Simulation summary

SrAlSiH (P3m1) | r²SCAN | d_h: 8.1 pC/N | algebraically smallest principal piezoelectric strain constant under a polar-axis field: -0.4 pC/N | maximum shear-mode piezoelectric charge constant among all cuts: 8.7 pC/N | highest piezoelectric coupling k² for thickness-shear vibration: 2.3 %
Ca₄Ga₃Al₃O₁₂Te (P-43n) | r²SCAN | d_h: 0.0 pC/N | maximum shear-mode piezoelectric charge coefficient: 14.6 pC/N | highest piezoelectric coupling k² for thickness-shear vibration: 8.4 %
YAc2ScO6 (R3) | r²SCAN | d_h: 30.1 pC/N | algebraically smallest principal piezoelectric strain constant under a polar-axis field: -6.1 pC/N | maximum shear-mode piezoelectric charge coefficient: 36.2 pC/N | highest piezoelectric coupling k² for thickness-shear vibration: 14.2 %
phase III potassium nitrate | r²SCAN | d_h: 17.8 pC/N | algebraically smallest principal piezoelectric strain constant under a polar-axis field: -4.0 pC/N | maximum shear-mode piezoelectric charge coefficient: 27.2 pC/N | highest piezoelectric coupling k² for thickness-shear vibration: 11.6 %
HoCuSnCl₆ (P3) | r²SCAN | d_h: 38.0 pC/N | maximum shear-mode piezoelectric charge coefficient: 56.1 pC/N | highest piezoelectric coupling k² for thickness-shear vibration: 10.5 %
B2O3 (Fdd2) | r²SCAN | d_h: 4.0 pC/N | algebraically smallest principal piezoelectric strain constant under a polar-axis field: -2.2 pC/N | maximum shear-mode piezoelectric charge coefficient: 5.7 pC/N
LiInBr4 (I-4) | r²SCAN+rVV10 | d_h: 0.0 pC/N | maximum shear-mode piezoelectric charge coefficient: 27.1 pC/N | highest piezoelectric coupling k² for thickness-shear vibration: 5.1 %
TiPN₃ (Cc) | r²SCAN | d_h: 4.7 pC/N | maximum shear-mode piezoelectric charge coefficient: 9.0 pC/N | highest piezoelectric coupling k² for thickness-shear vibration: 3.0 %
LiDyTi₂O₆ (Pmn2₁) | r²SCAN | d_h: 15.1 pC/N | algebraically smallest principal piezoelectric strain constant under a polar-axis field: -7.6 pC/N | maximum shear-mode piezoelectric charge coefficient: 74.1 pC/N | highest piezoelectric coupling k² for thickness-shear vibration: 36.4 %
Na3PSe2S2 (Fmm2) | r²SCAN+rVV10 | d_h: 8.8 pC/N | algebraically smallest principal piezoelectric strain constant under a polar-axis field: -16.9 pC/N | maximum shear-mode piezoelectric charge coefficient: 61.2 pC/N | highest piezoelectric coupling k² for thickness-shear vibration: 29.8 %
NaAlO₂ (sodium aluminate) (I-42d) | r²SCAN | d_h: 0.0 pC/N | maximum shear-mode piezoelectric charge coefficient: 34.3 pC/N | highest piezoelectric coupling k² for thickness-shear vibration: 19.7 %